| Crystal | Symmetry | Theory | min. optical phonon freq. at Γ (imag. as negative) [1/cm] |
|---|---|---|---|
| La2AgAu | R-3m, rhombohedral | GGA-PBEsol | 55.63 |